{"formula": "AlSiTe", "sg": "R-3m, No. 166", "xc": "r2SCAN+rVV10", "cell volume (hexagonal axes) [Å³]": 488.2, "number of atoms in the cell": 18}
{"formula": "AlNb2W3", "sg": "P2/m, No. 10", "xc": "PET-MAD-S 1.6 (machine-learned potential)", "cell volume [Å³]": 97.81, "number of formula units Z": 1}
{"formula": "AlB2-type ZrB2", "xc": "TM", "conventional cell volume [Å³]": 30.39, "number of formula units Z": 1}
{"formula": "Sr2MnSnO6", "sg": "P-3m1", "xc": "SevenNet-l3i5 (machine-learned potential)", "unit cell volume [Å³]": 147.0, "number of formula units Z": 1}